Computed values

- Cu6Ga4LaO24Rh4Y (space group P23, cubic): r2SCAN meta-GGA volume of the conventional unit cell (Z = 1) 399.2 Å³
- CN2Zn (space group R-3m, rhombohedral): r2SCAN+D4 volume of the unit cell (hexagonal axes) 125.8 Å³, number of formula units Z 3
- WIr3 (space group P63/mmc): DFT (PBE) conventional cell volume (16 atoms) 236.2 Å³
- B4BeCr4 (space group C2/m, monoclinic): r2SCAN meta-GGA unit cell volume (18 atoms) 148.3 Å³